Calculated properties

Within r²SCAN+rVV10, Bi2In5 (space group C2/m) is found to have an electrons per atom (filled shells, In 5s) of 1.4, a band centre from the Fermi level (filled shells, In 5s) of -4.61 eV, an electrons per atom (filled shells, In 5p) of 1.7, an electrons per atom (filled shells, Bi 6s) of 1.8, a band centre from the Fermi level (filled shells, Bi 6s) of -10.62 eV and an electrons per atom (filled shells, Bi 6p) of 3.0.

FeLa2O4 (space group I4/mmm) was studied in rMS-RPBEl, where its net moment equals 0.5 μB/atom.

Within r²SCAN + spin-orbit coupling, IrNaK2Br6 (space group R-3) is found to have a valence spin splitting of 0.00 meV, a valence spin splitting coefficient α of 0.00 eV Å, a conduction spin splitting of 0.00 meV and a conduction spin splitting coefficient α of 0.00 eV Å.

Within r²SCAN+rVV10, MgSr2As2 (space group Cmc2_1) (300 K) is found to have a median free path (heat carriers) of 31 nm, a median speed (heat carriers) of 2.2 km/s and a median lifetime (heat carriers) of 12 ps.